{"compound": "CIN", "space_group": "R3m", "method": "SevenNet-0+D3(BJ) (machine-learned potential)", "C44 [GPa]": 1.91, "Poisson's ratio from the Hill-averaged bulk and shear moduli": 0.307}